Computed values

Formula & Functional & Remark & Result \\
\hline
SiO$_x$N$_y$ glass (O:N = 71:29) & r2SCAN+rVV10 & a learned potential made the glass; the cells have voids & average Born dynamical charge of nitrogen -2.01 e; average Born dynamical charge of oxygen -1.74 e; average Born dynamical charge of silicon 3.18 e \\
SiO$_x$N$_y$ glass (O:N = 36:64) & r2SCAN+rVV10 & a learned potential made the glass & average Born dynamical charge of nitrogen -2.30 e; average Born dynamical charge of oxygen -1.93 e; average Born dynamical charge of silicon 3.29 e \\
amorphous B60Si40 oxide & r2SCAN+rVV10 & a learned potential made the glass & average Born dynamical charge of boron 2.22 e; average Born dynamical charge of oxygen -1.55 e; average Born dynamical charge of silicon 3.25 e \\
As$_5$Se$_{95}$ glass & r2SCAN+rVV10 & a learned potential made the glass & average Born dynamical charge of arsenic 1.55 e; average Born dynamical charge of selenium -0.09 e \\
Al$_{0.79}$Hf$_{0.16}$Ta$_{0.05}$O$_{1.63}$ glass & r2SCAN+rVV10 & a learned potential made the glass & average Born dynamical charge of aluminum 2.88 e; average Born dynamical charge of hafnium 4.62 e; average Born dynamical charge of oxygen -2.00 e; average Born dynamical charge of tantalum 5.17 e \\
amorphous Zn46In31Zr23 oxide & r2SCAN+rVV10 & a learned potential made the glass & average Born dynamical charge of indium 3.29 e; average Born dynamical charge of oxygen -2.28 e; average Born dynamical charge of zinc 2.15 e; average Born dynamical charge of zirconium 5.04 e \\
As$_5$Se$_{46}$Te$_{49}$ glass & r2SCAN+rVV10 & a learned potential made the glass & average Born dynamical charge of arsenic 1.86 e; average Born dynamical charge of selenium -0.85 e; average Born dynamical charge of tellurium 0.65 e \\
Al$_{0.78}$Hf$_{0.12}$Sr$_{0.1}$O$_{1.51}$ glass & r2SCAN+rVV10 & a learned potential made the glass & average Born dynamical charge of aluminum 2.73 e; average Born dynamical charge of hafnium 4.35 e; average Born dynamical charge of oxygen -1.92 e; average Born dynamical charge of strontium 2.50 e \\
amorphous Si67B19Al14 oxide & r2SCAN+rVV10 & a learned potential made the glass; the cells have voids & average Born dynamical charge of aluminum 2.64 e; average Born dynamical charge of boron 2.21 e; average Born dynamical charge of oxygen -1.59 e; average Born dynamical charge of silicon 3.17 e \\
Si–H glass (82 at.% Si and 18 at.% H, ρ = 2.229 g/cm³) & r2SCAN+rVV10 & a learned potential made the glass & average Born dynamical charge of hydrogen -0.68 e; average Born dynamical charge of silicon 0.15 e \\
Al$_{0.45}$Si$_{0.3}$Y$_{0.25}$O$_{1.65}$ glass & r2SCAN+rVV10 & a learned potential made the glass & average Born dynamical charge of aluminum 2.76 e; average Born dynamical charge of oxygen -1.87 e; average Born dynamical charge of silicon 3.13 e; average Born dynamical charge of yttrium 3.61 e \\
amorphous La43Ga37Nb20 oxide & r2SCAN+rVV10 & a learned potential made the glass & average Born dynamical charge of gallium 2.93 e; average Born dynamical charge of lanthanum 4.18 e; average Born dynamical charge of niobium 5.36 e; average Born dynamical charge of oxygen -2.32 e \\
Sn$_{0.66}$Zn$_{0.27}$Hf$_{0.07}$O$_{1.73}$ glass & r2SCAN+rVV10 & a learned potential made the glass & average Born dynamical charge of hafnium 4.86 e; average Born dynamical charge of oxygen -2.11 e; average Born dynamical charge of tin 4.11 e; average Born dynamical charge of zinc 2.22 e \\
Sn$_{0.56}$In$_{0.24}$Si$_{0.12}$W$_{0.08}$O$_{1.96}$ glass & r2SCAN+rVV10 & a learned potential made the glass & average Born dynamical charge of indium 3.38 e; average Born dynamical charge of oxygen -2.02 e; average Born dynamical charge of silicon 3.41 e; average Born dynamical charge of tin 4.08 e; average Born dynamical charge of tungsten 5.32 e \\
Ge$_{29}$Se$_{16}$Si$_{13}$Te$_{42}$ glass & r2SCAN+rVV10 & a learned potential made the glass & average Born dynamical charge of germanium 1.95 e; average Born dynamical charge of selenium -1.65 e; average Born dynamical charge of silicon 2.09 e; average Born dynamical charge of tellurium -1.36 e \\
As$_{31}$Ge$_{12}$Sb$_9$Se$_{48}$ glass & r2SCAN+rVV10 & a learned potential made the glass & average Born dynamical charge of arsenic 0.60 e; average Born dynamical charge of germanium 2.34 e; average Born dynamical charge of antimony 2.24 e; average Born dynamical charge of selenium -1.42 e \\